First-principles data

According to r2SCAN with HSE06 band edges, N on Se's site in Cu3PSe4 (space group Pmn21) (site 2a at 0 0.15 0.62, in the growth that favours it most) has an E_form at the VBM (q = 0) of 2.09 eV and an E_form at the VBM (q = -1) of 2.12 eV.
At the r2SCAN with HSE06 band edges level, a Ga vacancy defect (Vac_Ga) in alpha′-digallium trisulfide (space group Cc) (Wyckoff 4a (0.16, 0.4, 0.49), at the chemical potential limit that most favors the defect) (remark: further charges may be stable) shows an E_form at the VBM (q = +3) of 1.54 eV, an E_form at the VBM (q = +2) of 1.30 eV, an E_form at the VBM (q = +1) of 1.59 eV, an E_form at the VBM (q = 0) of 2.32 eV, an E_form at the VBM (q = -1) of 2.99 eV and an E_form at the VBM (q = -2) of 4.66 eV.
According to r2SCAN with HSE06 band edges, a Ga vacancy defect (Vac_Ga) in wurtz-stannite AgCd2GaS4 (defect formation energy minimized over growth conditions) (remark: further charges may be stable) has an E_form at the VBM (q = +3) of 1.04 eV, an E_form at the VBM (q = +2) of 1.20 eV, an E_form at the VBM (q = +1) of 1.50 eV, an E_form at the VBM (q = -1) of 3.61 eV, an E_form at the VBM (q = -2) of 5.36 eV and an E_form at the VBM (q = -3) of 7.20 eV.
At the r2SCAN+rVV10 with HSE06 band edges level, the Cu interstitial (Cu_i) in bismuth(III) iodide (BiI3) (space group P-31m) (defect formation energy minimized over growth conditions) shows an E_form at the VBM (q = +3) of -1.17 eV, an E_form at the VBM (q = +2) of -1.24 eV, an E_form at the VBM (q = +1) of -0.67 eV, an E_form at the VBM (q = 0) of 1.65 eV and an E_form at the VBM (q = -1) of 4.21 eV.
According to r2SCAN with HSE06 band edges, the H interstitial (H_i) in melilite-type Ba2MgGe2O7 (defect formation energy minimized over growth conditions) has an E_form at the VBM (q = +1) of -2.04 eV, an E_form at the VBM (q = 0) of 2.56 eV and an E_form at the VBM (q = -1) of 5.76 eV.
At the r2SCAN with HSE06 band edges level, a Mg dopant on a Cu site (Mg_Cu) in As1 Cu1 Ga2 Se2 (space group I-4m2) (defect formation energy minimized over growth conditions) shows an E_form at the VBM (q = +1) of -0.16 eV and an E_form at the VBM (q = 0) of 0.71 eV.
According to r2SCAN with HSE06 band edges, a Sn vacancy defect (Vac_Sn) in LiNbO3-type zinc tin trioxide (space group R3c) (defect formation energy minimized over growth conditions) has an E_form at the VBM (q = +1) of 5.62 eV, an E_form at the VBM (q = 0) of 7.25 eV, an E_form at the VBM (q = -1) of 9.55 eV, an E_form at the VBM (q = -3) of 13.37 eV and an E_form at the VBM (q = -4) of 15.82 eV.
At the r2SCAN with HSE06 band edges level, a Sn-on-Si antisite defect (Sn_Si) in pabstite (BaSnSi3O9) (defect formation energy minimized over growth conditions) shows an E_form at the VBM (q = 0) of 1.83 eV, an E_form at the VBM (q = -1) of 6.76 eV and an E_form at the VBM (q = -2) of 11.81 eV.
At the r2SCAN with HSE06 band edges level, a Ni dopant on a Rh site (Ni_Rh) in F5 Rh1 Zn1 (space group C2/c) (defect formation energy minimized over growth conditions) (remark: further charges may be stable) shows an E_form at the VBM (q = -1) of 1.19 eV.
According to r2SCAN with HSE06 band edges, a Si-on-Sn antisite defect (Si_Sn) in Cd2 P4 Si1 Sn1 (space group I-4) (defect formation energy minimized over growth conditions) has an E_form at the VBM (q = +2) of 0.72 eV and an E_form at the VBM (q = 0) of 0.18 eV.
At the r2SCAN+rVV10 with HSE06 band edges level, a Sb dopant on a Ge site (Sb_Ge) in Ge1 K4 Se4 (space group P-43n) (Wyckoff 6c, x = 0.25, y = 0.5, z = 0, in the chemical potential limit that most favors the defect) shows an E_form at the VBM (q = +1) of -0.71 eV, an E_form at the VBM (q = 0) of 0.87 eV and an E_form at the VBM (q = -1) of 3.20 eV.
At the r2SCAN with HSE06 band edges level, Mn on Rh's site in Rh2O3 (space group Pbcn) (in the growth that favours it most) (remark: further charges may be stable) shows an E_form at the VBM (q = 0) of 0.33 eV and an E_form at the VBM (q = -1) of 2.14 eV.
At the r2SCAN with HSE06 band edges level, Ni on Cu's site in Cu2HgSiS4 (space group Pmn21) (in the growth that favours it most) shows an E_form at the VBM (q = +1) of -0.21 eV, an E_form at the VBM (q = 0) of 0.65 eV and an E_form at the VBM (q = -1) of 2.25 eV.
At the r2SCAN with HSE06 band edges level, a Ni dopant on a C site (Ni_C) in 3C-carborundum (defect formation energy minimized over growth conditions) shows an E_form at the VBM (q = +2) of 1.80 eV, an E_form at the VBM (q = 0) of 5.50 eV and an E_form at the VBM (q = -1) of 8.25 eV.
According to r2SCAN with HSE06 band edges, a Cu vacancy defect (Vac_Cu) in Ca1 Cu1 F1 S1 (space group P4/nmm) (defect formation energy minimized over growth conditions) has an E_form at the VBM (q = 0) of 0.86 eV and an E_form at the VBM (q = -1) of 0.97 eV.
According to r2SCAN with HSE06 band edges, a Se self-interstitial (Se_i) in S1 Se7 Zn8 (space group F-43m) (defect formation energy minimized over growth conditions) has an E_form at the VBM (q = +2) of 1.72 eV and an E_form at the VBM (q = -1) of 5.41 eV.
According to r2SCAN with HSE06 band edges, a Li dopant on a Sr site (Li_Sr) in Hf3 O12 Sn1 Sr4 (space group P-1) (2i site at (0.01, 0.52, 0.25), under the growth conditions most favorable for the defect) has an E_form at the VBM (q = +1) of 1.85 eV, an E_form at the VBM (q = 0) of 2.26 eV and an E_form at the VBM (q = -1) of 3.21 eV.
According to r2SCAN with HSE06 band edges, Mg on Sc's site in Sc6MoO12 (space group R-3) (in the growth that favours it most) has an E_form at the VBM (q = +1) of 0.98 eV and an E_form at the VBM (q = -1) of 2.94 eV.
According to r2SCAN with HSE06 band edges, a Te vacancy defect (Vac_Te) in Ba1 Ge1 O6 Te1 (space group P312) (defect formation energy minimized over growth conditions) (remark: further charges may be stable) has an E_form at the VBM (q = -3) of 19.41 eV, an E_form at the VBM (q = -4) of 23.89 eV, an E_form at the VBM (q = -5) of 29.52 eV and an E_form at the VBM (q = -6) of 34.85 eV.
At the r2SCAN with HSE06 band edges level, a Ga-on-Al antisite defect (Ga_Al) in Al2 As2 Ga2 O9 (space group Pbam) (defect formation energy minimized over growth conditions) (remark: further charges may be stable) shows an E_form at the VBM (q = 0) of 0.24 eV.
At the r2SCAN with HSE06 band edges level, a Si dopant on a N site (Si_N) in Al5 C3 N1 (space group P63/mmc) (defect formation energy minimized over growth conditions) shows an E_form at the VBM (q = +3) of 1.98 eV, an E_form at the VBM (q = +2) of 2.82 eV, an E_form at the VBM (q = +1) of 3.77 eV and an E_form at the VBM (q = -1) of 7.71 eV.
According to r2SCAN with HSE06 band edges, N on Ge's site in CdGeN2 (space group Pna21) (in equilibrium with the phases into which the crystal would decompose) has an E_form at the VBM (q = 0) of 6.76 eV and an E_form at the VBM (q = -1) of 9.84 eV.
At the r2SCAN with HSE06 band edges level, a Mg dopant on an Al site (Mg_Al) in strontium monoaluminate (SrAl2O4) (space group P21) (Wyckoff 2a (0.29, 0.66, 0.81), at the chemical potential limit that most favors the defect) shows an E_form at the VBM (q = +1) of 2.81 eV, an E_form at the VBM (q = 0) of 2.48 eV and an E_form at the VBM (q = -1) of 3.87 eV.
According to r2SCAN with HSE06 band edges, a N dopant on an O site (N_O) in beta-monocalcium silicate (space group P-1) (2i site at (0.27, 0.32, 0.28), under the growth conditions most favorable for the defect) has an E_form at the VBM (q = +1) of 0.98 eV, an E_form at the VBM (q = 0) of 2.19 eV and an E_form at the VBM (q = -1) of 5.02 eV.
According to r2SCAN with HSE06 band edges, a N dopant on an O site (N_O) in O12 Sc2 Se4 Sr1 (space group P-1) (2i site at (0.28, 0.02, 0.68), under the growth conditions most favorable for the defect) has an E_form at the VBM (q = +3) of -0.10 eV, an E_form at the VBM (q = +2) of 1.17 eV, an E_form at the VBM (q = 0) of 4.48 eV and an E_form at the VBM (q = -1) of 6.30 eV.
At the r2SCAN with HSE06 band edges level, a F dopant on an O site (F_O) in O6 Se2 Ti1 (space group P21/c) (Wyck. 4e, frac. coords 0.1 0.05 0.75, defect's lowest-energy growth limit) shows an E_form at the VBM (q = +1) of -1.89 eV, an E_form at the VBM (q = 0) of 0.94 eV and an E_form at the VBM (q = -1) of 3.94 eV.
According to r2SCAN with HSE06 band edges, an O vacancy defect (Vac_O) in aluminum orthoarsenate (AlAsO4) (space group P3121) (Wyckoff 6c, x = 0.11, y = 0.7, z = 0.28, in the chemical potential limit that most favors the defect) (remark: further charges may be stable) has an E_form at the VBM (q = +1) of -0.15 eV and an E_form at the VBM (q = 0) of 1.89 eV.
At the r2SCAN with HSE06 band edges level, the H interstitial (H_i) in double perovskite Ba2ZnMoO6 (defect formation energy minimized over growth conditions) (remark: further charges may be stable) shows an E_form at the VBM (q = +1) of -1.73 eV and an E_form at the VBM (q = 0) of 1.24 eV.
At the r2SCAN with HSE06 band edges level, an O vacancy defect (Vac_O) in Ca4 Ni1 O6 (space group R-3c) (chemical potentials set by the host's decomposition products) shows an E_form at the VBM (q = +1) of 0.09 eV.
According to r2SCAN with HSE06 band edges, a F dopant on an O site (F_O) in Al2 Ba1 O7 Sb2 (space group R32) (3b position, fractional coordinates 0, 0, 0.5, optimal growth conditions for forming the defect) has an E_form at the VBM (q = +1) of -1.11 eV and an E_form at the VBM (q = -1) of 6.84 eV.
According to r2SCAN with HSE06 band edges, a S vacancy defect (Vac_S) in Cu1 Ga1 S1 Se1 (space group I212121) (defect formation energy minimized over growth conditions) has an E_form at the VBM (q = +2) of 1.40 eV, an E_form at the VBM (q = 0) of 1.77 eV and an E_form at the VBM (q = -2) of 4.62 eV.
At the r2SCAN with HSE06 band edges level, V on Ge's site in Hg2Ge2AsP3 (space group C2) (in the growth that favours it most) shows an E_form at the VBM (q = +1) of 1.85 eV, an E_form at the VBM (q = 0) of 1.80 eV, an E_form at the VBM (q = -1) of 2.26 eV and an E_form at the VBM (q = -2) of 3.71 eV.